First-principles data

Calculations on trigonal As10Ni3Sn10 (P3m1) with r2SCAN meta-GGA yield a magnetic moment per formula unit of 0.00 μB.
With r2SCAN meta-GGA, we obtain for orthorhombic Cr3O9RbTa (Pmn21) (remark: another spin order may be lower) a magnetic moment per formula unit of 5.99 μB.
Calculations on orthorhombic plutonium tribromide (Cmcm) with OFR2 (remark: another spin order may be lower) yield a magnetic moment per formula unit of 5.0 μB.
With r2SCAN+rVV10, we obtain for tetragonal BiV2 (I4/mmm) (remark: the magnetic order is undecided) a magnetic moment per formula unit of 0.00 μB.
With r2SCAN+rVV10, we obtain for D03 Fe3Ga a magnetic moment per formula unit of 7.61 μB.
Calculations on tetragonal N3NiSc4 (P4mm) with r2SCAN meta-GGA yield a magnetic moment per formula unit of 0.00 μB.
Calculations on orthorhombic As2Be2O7 (Cmmm) with r2SCAN+rVV10 yield a magnetic moment per formula unit of 0.00 μB.
With r2SCAN meta-GGA, we obtain for tetragonal Li6N4Os (P42/nmc) a magnetic moment per formula unit of 0.00 μB.